Computed values

Compound & Symmetry & Theory & Result \\
\hline
AgRh & P$\bar{3}$m1, No. 164 & r²SCAN & conventional cell volume 61.69 Å³; number of atoms in the cell 4 \\
cubic copper(II) chromite & - & GGA-PBEsol & volume of the conventional unit cell 561.7 Å³; number of atoms in the cell 56; volume per atom 10.03 Å³ \\
wurtzite zinc(II) oxide & P6$_{3}$mc, No. 186 & PET-MAD-S 1.6 (machine-learned potential) & cell volume V (4 atoms) 47.21 Å³ \\
As$_{2}$Ni$_{4}$Sc & P4$_{2}$/mnm, No. 136 & GGA-PBEsol & cell volume V (Z = 2) 181.4 Å³ \\
AuCo$_{4}$Ti & F$\bar{4}$3m, No. 216 & GGA-PBEsol & unit-cell volume 294.5 Å³; number of formula units Z 4 \\
Hg$_{3}$O$_{12}$Ru$_{4}$Sr & C2/m, No. 12 & r²SCAN & unit cell volume (Z = 2) 578.8 Å³ \\
W3MoS4Te4 & P3m1 & LDA & unit cell volume 242.5 Å³; number of formula units Z 1 \\
defect chalcopyrite Al$_{2}$HgSe$_{4}$ & I$\bar{4}$, No. 82 & LDA & volume of the conventional unit cell (Z = 2) 341.6 Å³ \\
Mg2Pd2H & Cmce & r²SCAN & unit-cell volume 267.0 Å³; number of atoms in the cell 20 \\
Li$_{8}$NpO$_{6}$ & R$\bar{3}$, No. 148 & r2SCAN+U & volume of the conventional unit cell (hexagonal axes, 45 atoms) 434.7 Å³ \\
F$_{6}$LiNiSr & Cc, No. 9 & r2SCAN+U & cell volume (Z = 4) 468.7 Å³ \\
N$_{3}$Pb$_{2}$S$_{2}$Sc$_{6}$ & P$\bar{3}$m1, No. 164 & r²SCAN & unit-cell volume 223.1 Å³; number of formula units Z 1; volume per atom 17.16 Å³ \\
Bi$_{2}$SeTe$_{2}$ & Immm, No. 71 & LDA & cell volume 320.4 Å³; number of formula units Z 2 \\
InSc3STe5 & Cm & rVV10 & cell volume 614.5 Å³; number of atoms in the cell 20 \\
C$_{4}$Nb$_{3}$Ta$_{3}$ & Amm2, No. 38 & PET-OMat-S (machine-learned potential) & unit cell volume 245.6 Å³; number of formula units Z 2; volume per atom 12.28 Å³ \\
AlAs$_{3}$GeZn & Cm, No. 8 & r2SCAN+rVV10 & unit cell volume 269.5 Å³; number of atoms in the cell 12 \\
ThCr2Si2-type BaRu2As2 & I4/mmm & r²SCAN & volume of the conventional unit cell 214.7 Å³; number of formula units Z 2 \\
Ca$_{2}$GaIr$_{2}$Si & P4mm, No. 99 & HSE06 & cell volume V 122.7 Å³; number of atoms in the cell 6 \\
Nb$_{2}$OSe$_{3}$ & P3m1, No. 156 & r2SCAN+D3(BJ) & volume of the unit cell (Z = 1) 115.1 Å³; volume per atom 19.19 Å³ \\
calcium orthotellurate & R$\bar{3}$, No. 148 & r2SCAN+rVV10 & volume of the unit cell (hexagonal axes, 60 atoms) 833.4 Å³ \\
V4Mn5O12 & C2/c & MACE-MPA-0 (machine-learned potential) & unit cell volume 1016 Å³; number of atoms in the cell 84; volume per atom 12.10 Å³ \\
neodymium orthophosphate & P2$_{1}$/c, No. 14 & RPBE & unit cell volume 314.2 Å³; number of atoms in the cell 24 \\
Ti3V5Cr16 & P-43m & MACE-MPA-0 (machine-learned potential) & cell volume (Z = 1) 310.9 Å³; volume per atom 12.96 Å³ \\
La$_{2}$Se$_{3}$Sr & P$\bar{3}$m1, No. 164 & r2SCAN+rVV10 & cell volume 172.7 Å³; number of formula units Z 1 \\